DFT results

Calculations on GeO2 [C2/c] with rigid-ion Morse (force field) yield a volume of the conventional unit cell (48 atoms) of 681.7 Å³.